r2SCAN run on tetragonal Hf8Pd3Cu (P4/mmm) finished: wavelength of the reflectance dip = 420 nm, reflectance at the dip = 52 %
r2SCAN+rVV10 run on tetragonal Cs2CaBr4 (I4/mmm) finished: hole effective mass in the ab plane = 7.7 m₀, c-axis hole mass mh,c = 3.5 m₀